Simulation summary

formula & space group & method & remark & energy of mixing from CsF and CsH in the Fm-3m structure [meV/atom] \\
\hline
Cs4HF3 & Pm-3m & WC & doubtful: it includes the strain energy of another functional's geometry & 3.139 \\